With r²SCAN, we obtain for AuMn (No. 123) a cell volume V of 32.90 Å³ and a number of atoms in the cell of 2.

With r2SCAN+D4, we obtain for Cl3O9P5 (No. 160) a cell volume V (hexagonal axes, Z = 3) of 955.2 Å³ and a volume per atom of 18.73 Å³.

With r2SCAN+rVV10, we obtain for Ni2SbSnTi2 (No. 160) a cell volume V (hexagonal axes) of 306.0 Å³, a number of formula units Z of 3 and a volume per atom of 17.00 Å³.

With PBEsol, we obtain for Ba2Ca2H12Rh3 (No. 69) a cell volume V of 855.8 Å³ and a number of formula units Z of 4.

Calculations on Ba2O3Sr (No. 63) with TM yield a cell volume V (Z = 4) of 460.9 Å³ and a volume per atom of 19.20 Å³.

Calculations on Ga3In2P3SeTe2 (No. 25) with PBEsol yield a cell volume V (11 atoms) of 277.6 Å³.

With r2SCAN+rVV10, we obtain for SiTa2Te4 (No. 14) a cell volume V (28 atoms) of 720.4 Å³.

Calculations on In2SSe2 (No. 164) with rev-vdW-DF2 yield a cell volume V (5 atoms) of 125.7 Å³ and a volume per atom of 25.14 Å³.

With r²SCAN, we obtain for Ag6Pd5Sb (No. 123) a cell volume V (Z = 1) of 197.8 Å³.

With r²SCAN, we obtain for AsCu3MnRu (No. 156) a cell volume V (Z = 1) of 79.08 Å³.

With r²SCAN, we obtain for MgSc2Si2 (No. 127) a cell volume V (Z = 2) of 186.3 Å³.

Calculations on Cs2F4O2Os (No. 12) with HSE06 yield a cell volume V (Z = 2) of 355.9 Å³.

With r²SCAN, we obtain for Zr6InBi2 (P-62m) a cell volume V (9 atoms) of 213.6 Å³.

With r2SCAN+rVV10, we obtain for C9H7N5 (No. 2) a cell volume V of 412.9 Å³ and a number of atoms in the cell of 42.

Calculations on Ga2Al2AsSb3 (R3m) with r²SCAN yield a cell volume V (hexagonal axes, 24 atoms) of 659.5 Å³.

Calculations on Fe2O4Sr (No. 62) with r²SCAN yield a cell volume V of 315.8 Å³ and a number of formula units Z of 4.

With r²SCAN, we obtain for FeRuIrGe (P21/m) a cell volume V of 108.1 Å³ and a number of formula units Z of 2.

With PBEsol, we obtain for O3RuSr (No. 62) a cell volume V of 238.7 Å³, a number of atoms in the cell of 20 and a volume per atom of 11.93 Å³.

With HSE06, we obtain for AgPtW (No. 129) a cell volume V (6 atoms) of 95.98 Å³.

With PBEsol, we obtain for In2PAs (Pmn21) a cell volume V (8 atoms) of 213.7 Å³.

With LDA, we obtain for CSi5 (No. 156) a cell volume V of 193.0 Å³ and a number of formula units Z of 2.

With r2SCAN0, we obtain for bismuthinite (Bi2S3) a cell volume V (20 atoms) of 519.6 Å³ and a volume per atom of 25.98 Å³.

Calculations on Ag2NaRbSe2 (No. 164) with HSE06 yield a cell volume V (6 atoms) of 156.6 Å³.

Calculations on LaN4Y3 (No. 221) with r²SCAN yield a cell volume V (8 atoms) of 126.0 Å³.

With PET-MAD-S 1.6 (machine-learned potential), we obtain for LaAu4In2 (I4/mmm) a cell volume V (14 atoms) of 296.2 Å³.

With r²SCAN, we obtain for Ca2La3Mg3 (No. 71) a cell volume V (16 atoms) of 546.7 Å³ and a volume per atom of 34.17 Å³.

With r²SCAN, we obtain for berlinite-type BO4P a cell volume V (Z = 3) of 172.1 Å³ and a volume per atom of 9.560 Å³.

Calculations on Be7BP3 (R3m) with r2SCAN+rVV10 yield a cell volume V (hexagonal axes) of 366.6 Å³, a number of formula units Z of 3 and a volume per atom of 11.11 Å³.

Calculations on Nb2ReS8W (No. 25) with r2SCAN+D3(BJ) yield a cell volume V (12 atoms) of 220.6 Å³.

With r²SCAN, we obtain for MgS14Sn2Y6 (No. 143) a cell volume V of 508.5 Å³ and a number of formula units Z of 1.

Calculations on kesterite Ag2GeS4Zn (No. 82) with r²SCAN yield a cell volume V of 343.5 Å³ and a number of formula units Z of 2.

Calculations on NbGa3 (I4/mmm) with r²SCAN yield a cell volume V of 125.4 Å³ and a number of formula units Z of 2.